{"compound": "Ba5Ga5As", "space_group": "P-6m2, hexagonal", "method": "r2SCAN", "formation enthalpy [eV per atom]": -0.68}
{"compound": "CaLa3Te4", "space_group": "Cmmm, orthorhombic", "method": "r²SCAN+rVV10", "C44 [GPa]": 14.4, "C55 [GPa]": 64.0, "C66 [GPa]": 14.2}
{"compound": "TiCrGe", "space_group": "I4/mmm, tetragonal", "method": "r2SCAN", "interband contribution to ε_2 at 3 eV": 14, "interband contribution to ε_2 at 5 eV": 12}
{"compound": "C12H12F4O8Zn", "space_group": "P-1, triclinic", "method": "r²SCAN+rVV10", "shear modulus G [GPa]": 9.8, "Young's modulus E [GPa]": 24.6, "Poisson's ratio": 0.26, "theoretical density [g/cm³]": 2.00, "bulk modulus [GPa]": 14.9, "A_U": 3.7}
{"compound": "Na2BaSrBi2", "space_group": "P-4m2, tetragonal", "method": "LDA (VWN)", "hole effective mass (harmonic mean over directions) [mₑ]": 0.957}
{"compound": "Hf3Se2", "space_group": "I4/mmm, tetragonal", "method": "r²SCAN+rVV10", "bulk modulus K [GPa]": 69}
{"compound": "Hf2Zr3Fe2", "space_group": "C2/m", "method": "r2SCAN", "Néel transition temperature [K]": 280, "mean-field critical temperature [K]": 381, "Weiss temperature [K]": 93, "magnon bandwidth [meV]": 210, "max. magnon speed [km s⁻¹]": 54}
{"compound": "SnPN3", "space_group": "P21", "method": "HSE06", "computed E_g [eV]": 3.76}